LiSrPdAs2 (I-4m2, No. 119) by r2SCAN -> reflectivity (450 nm) 40 %, reflectivity (550 nm) 37 %, reflectivity (633 nm) 34 %, reflectivity (650 nm) 35 %
D03 CrFe3 by r2SCAN -> reflectivity (450 nm) 54 %, reflectivity (550 nm) 57 %, reflectivity (633 nm) 61 %, reflectivity (650 nm) 60 %
Sr2AgIn8 (P4/mmm) by r2SCAN -> reflectivity (450 nm) 76 %, reflectivity (550 nm) 77 %, reflectivity (633 nm) 79 %, reflectivity (650 nm) 79 %
NiAs-type TiSb by r2SCAN -> reflectivity (450 nm) 46 %, reflectivity (550 nm) 47 %, reflectivity (633 nm) 46 %, reflectivity (650 nm) 46 %